DFT results

DFT-r2SCAN gives BaMo2O12As2 in P2_1/c a unit cell volume of 494.7 Å³, a number of formula units Z of 2 and a volume per atom of 14.55 Å³.

DFT-r2SCAN predicts that AuCuPd2Ti in P2_1/m has a cell volume of 148.3 Å³ and a number of formula units Z of 2.